First-principles data

monoclinic La2NiPN in P21/m was studied in r2SCAN meta-GGA, where its Ni–N nearest-neighbor distance equals 1.92 angstrom, its Ni–P nearest-neighbor distance equals 2.31 angstrom and its La–N nearest-neighbor distance equals 2.37 angstrom.
Within r2SCAN meta-GGA, monoclinic NaCeClF4 in C2/m is found to have a Ce–F nearest-neighbor distance of 2.10 angstrom, a Na–F nearest-neighbor distance of 2.19 angstrom and a Ce–Cl nearest-neighbor distance of 2.69 angstrom.